Calculated properties

With r²SCAN, we obtain for InAuPdZr (F-43m) a unit cell volume (16 atoms) of 297.8 Å³.
Calculations on Li3(NH3)12AsSe4 (I-43m) with r2SCAN+rVV10 yield a unit cell volume of 1074 Å³ and a number of formula units Z of 2.
Calculations on Au4Sc2HgAgSi4 (Imm2) with PET-MAD-S 1.6 (machine-learned potential) yield a unit cell volume of 428.9 Å³, a number of formula units Z of 2 and a volume per atom of 17.87 Å³.
With r²SCAN, we obtain for SnMgF4 (P-1) a volume of the unit cell of 160.3 Å³ and a number of formula units Z of 2.
Calculations on Cs2HgO2 (I4/mmm) with GGA-PBE yield a unit cell volume of 300.2 Å³ and a number of atoms in the cell of 10.
With r²SCAN, we obtain for TbPrCe2N4 (P2/m) a unit cell volume (Z = 1) of 130.1 Å³ and a volume per atom of 16.26 Å³.
With r²SCAN, we obtain for Eu2Sc2Sn2O (I4/mmm) a volume of the conventional unit cell (14 atoms) of 338.2 Å³ and a volume per atom of 24.16 Å³.
With SevenNet-l3i5+D3(BJ) (machine-learned potential), we obtain for cubic TiBaO3 (Pm-3m) a unit cell volume of 64.39 Å³ and a number of atoms in the cell of 5.
With LDA, we obtain for GeSn3O8 (Pmmm) a cell volume V (12 atoms) of 133.0 Å³.
Calculations on ZrGe2SiO8 (Amm2) with GGA-PBE yield a unit-cell volume (Z = 4) of 493.0 Å³.
Calculations on Be11RhSe12 (C2) with r2SCANh yield a cell volume of 1742 Å³ and a number of formula units Z of 4.
With GGA-PBE, we obtain for BaSbS2I (C2/c) a unit cell volume (20 atoms) of 671.2 Å³.
Calculations on VTaO5 (Cm) with PET-OMAD-S (machine-learned potential) yield a unit cell volume (14 atoms) of 180.1 Å³.
Calculations on MgCoCr4O8 (I-4m2) with r2SCAN+U yield a unit-cell volume (Z = 2) of 290.6 Å³ and a volume per atom of 10.38 Å³.
Calculations on K5Sb2As2 (C2/m) with r2SCAN+rVV10 yield a volume of the unit cell (Z = 2) of 628.9 Å³ and a volume per atom of 34.94 Å³.
With GGA-PBEsol, we obtain for ThCa2Te3S (Amm2) a cell volume (Z = 2) of 465.7 Å³.